Calculated properties

[BEEF-vdW] KRbH2I4 (I422): volume of the conventional unit cell (16 atoms) = 629.5 Å³
[HSE06 hybrid DFT] YLuBi2O8 (C2): volume of the conventional unit cell = 309.2 Å³, number of formula units Z = 2
[r2SCAN meta-GGA] La4MgIn3 (I4/mmm): volume of the conventional unit cell = 498.2 Å³, number of atoms in the cell = 16
[HSE06 hybrid DFT] La4RuNi3 (Pmm2) (remark: doubtful: it relaxed to a cell whose proportions differ from the given one's by over 8%): volume of the conventional unit cell = 182.6 Å³, number of formula units Z = 1, volume per atom = 22.82 Å³
[r2SCAN meta-GGA] LaZnNTe (Pna2_1): volume of the conventional unit cell (16 atoms) = 386.4 Å³
[HSE06 hybrid DFT] SiS2 (I-42d): volume of the conventional unit cell = 2144 Å³, number of atoms in the cell = 48
[SevenNet-l3i5 (machine-learned potential)] BaZn4Ge2Si (P4/mmm): volume of the conventional unit cell (Z = 1) = 163.3 Å³
[r2SCAN meta-GGA] MgZn3 (P6_3/mmc): volume of the conventional unit cell = 124.6 Å³, number of formula units Z = 2, volume per atom = 15.58 Å³
[GGA-PBE] Ta6GaPb (Pm-3): volume of the conventional unit cell (8 atoms) = 148.0 Å³
[GGA-PBE] CaLa2SnO6 (P2_1/c): volume of the conventional unit cell (20 atoms) = 293.6 Å³
[r²SCAN+rVV10] LiTi3S6 (P-3m1): volume of the conventional unit cell = 177.9 Å³, number of atoms in the cell = 10
[HSE06+D3] rosiaite (PbSb2O6): volume of the conventional unit cell (9 atoms) = 128.9 Å³
[rVV10] 1T-PtSe2: volume of the conventional unit cell = 65.74 Å³, number of formula units Z = 1, volume per atom = 21.91 Å³
[r²SCAN+rVV10] BaSrCaBr6 (P-31c): volume of the conventional unit cell (18 atoms) = 676.4 Å³
[r²SCAN+rVV10] Cu2GeTe3 (Imm2): volume of the conventional unit cell (Z = 2) = 316.6 Å³
[CHGNet 0.3.0 (machine-learned potential)] beta1-Cu3Al: volume of the conventional unit cell (Z = 4) = 197.8 Å³
[LAK] half-Heusler LiAlSi: volume of the conventional unit cell = 207.2 Å³, number of formula units Z = 4, volume per atom = 17.27 Å³
[r²SCAN+rVV10] La2VTe4 (Pnma): volume of the conventional unit cell (Z = 4) = 870.0 Å³
[r²SCAN+rVV10] Si3As (P-3m1): volume of the conventional unit cell = 172.1 Å³, number of atoms in the cell = 8
[DFT-LDA] MoRu2 (P6_3/mmc): volume of the conventional unit cell = 82.39 Å³, number of formula units Z = 2
[MACE-MPA-0 (machine-learned potential)] CsBi2 (Fd-3m): volume of the conventional unit cell = 940.5 Å³, number of formula units Z = 8, volume per atom = 39.19 Å³
[r2SCAN meta-GGA] Zr2Zn3In3 (Pmmm): volume of the conventional unit cell (8 atoms) = 152.5 Å³
[r2SCAN meta-GGA] Ba2SrTi3O9 (P4/mmm): volume of the conventional unit cell = 187.7 Å³, number of formula units Z = 1
[GGA-PBEsol] TaZr2Mn (Immm): volume of the conventional unit cell (8 atoms) = 140.0 Å³